[PET-MAD-S 1.6 (machine-learned potential)] AgBi3S5 in C2/m: cell volume V (36 atoms) = 906.3 Å³
[r2SCAN meta-GGA] HfZr2O in Pnna: cell volume V (Z = 4) = 284.3 Å³
[r2SCAN meta-GGA] Ca3TlAs3 in Pnma: cell volume V (28 atoms) = 737.2 Å³, volume per atom = 26.33 Å³
[r²SCAN+rVV10] SrHfS2 in P63/mmc: cell volume V = 164.5 Å³, number of atoms in the cell = 8, volume per atom = 20.56 Å³
[r²SCANh] Bi2TaO5Br in C2/m: cell volume V = 362.9 Å³, number of formula units Z = 2
[r2SCAN meta-GGA] Na6Nb8O15(PO4)5 in R32: cell volume V (hexagonal axes) = 2080 Å³, number of formula units Z = 3, volume per atom = 12.84 Å³
[HSEsol] YAl2N3 in Imm2: cell volume V = 147.9 Å³, number of atoms in the cell = 12
[GGA-PBEsol] Ru3PtGa4 in R-3m: cell volume V (hexagonal axes, Z = 3) = 327.1 Å³, volume per atom = 13.63 Å³
[vdW-DF-C09] Zr4WC4 in I4/m: cell volume V = 241.5 Å³, number of atoms in the cell = 18, volume per atom = 13.42 Å³
[GGA-PBEsol] Ca4Pt4AlCd in Pmmm: cell volume V (Z = 1) = 213.9 Å³
[r²SCAN+D3(BJ)-ATM] cubic LaAlO3 in Pm-3m: cell volume V = 53.95 Å³, number of atoms in the cell = 5
[r²SCAN+SOC] GaAlAs2 in P3m1: cell volume V = 273.8 Å³, number of formula units Z = 3
[r²SCAN+rVV10] Au3NbTe4 in P2/m: cell volume V = 209.6 Å³, number of atoms in the cell = 8
[r2SCAN meta-GGA] Sc3Ru3Ge2B in P-62m: cell volume V = 133.7 Å³, number of atoms in the cell = 9
[GGA-PBE] CdSc2Te4 in I-4: cell volume V = 532.2 Å³, number of atoms in the cell = 14
[MS-B86bl] MoNi in P4/mmm: cell volume V (2 atoms) = 25.80 Å³, volume per atom = 12.90 Å³
[r2SCAN meta-GGA] Ti3RuPt2Si3 in P3m1: cell volume V (9 atoms) = 152.4 Å³
[EAM (force field)] PdCu5Ag3 in Imm2: cell volume V (18 atoms) = 256.7 Å³
[GGA-PBEsol] VAu4 in C2/m: cell volume V (10 atoms) = 163.7 Å³, volume per atom = 16.37 Å³
[optB88-vdW] monazite-type strontium selenate: cell volume V = 353.3 Å³, number of atoms in the cell = 24, volume per atom = 14.72 Å³
[GGA-PBEsol] Pb2Ge3Si3 in Pm: cell volume V = 202.7 Å³, number of formula units Z = 1
[r2SCAN meta-GGA] Sc2NbN in Immm: cell volume V = 136.1 Å³, number of atoms in the cell = 8
[MACE-MPA-0 (machine-learned potential)] CaCd2PSb in P3m1: cell volume V = 131.2 Å³, number of atoms in the cell = 5
[r²SCAN+rVV10] Pb2PoTe in Fd-3m: cell volume V = 2252 Å³, number of formula units Z = 16
[r²SCAN+D4] Hg3Sb2F12 in P-1: cell volume V (Z = 1) = 317.0 Å³, volume per atom = 18.65 Å³
[DFT-LDA] NbAl2Ir in P4/mmm: cell volume V = 58.91 Å³, number of atoms in the cell = 4
[r2SCAN meta-GGA] Ca5Mg4In in P4/mmm: cell volume V (10 atoms) = 306.1 Å³
[r²SCAN+rVV10] C19H15NO3S in P-1: cell volume V = 730.9 Å³, number of atoms in the cell = 78, volume per atom = 9.370 Å³
[r2SCAN meta-GGA] MgZn3Se4 in P-43m: cell volume V = 188.9 Å³, number of formula units Z = 1
[r2SCAN meta-GGA] Na2W2O7 in Ima2: cell volume V = 564.5 Å³, number of formula units Z = 4
[HSE06 hybrid DFT] PdAuAgIn2 in P3m1: cell volume V = 100.8 Å³, number of formula units Z = 1
[GGA-PBEsol] B6Al2P7As in P3m1: cell volume V (Z = 1) = 216.1 Å³